DFT results

GW (G₀W₀@r2SCAN) gives AgMoF₆ (P-1) a distance between the two spins' valence tops of 1.29 eV, a distance between the two spins' conduction bottoms of 0.42 eV, a quasiparticle weight at valence top of 0.70 and a quasiparticle weight at conduction bottom of 0.69.